Zn2Hg3S5 (I-4m2), +1% uniaxial strain along [001], other dimensions held / r2SCAN / electron effective mass 0.08 mₑ